Computed values

Q: What does r²SCAN give for BeZnSi₂P₄ [#39]?
A: The configurational energy (I-4 ordering taken as zero) is 42.01 meV per atom.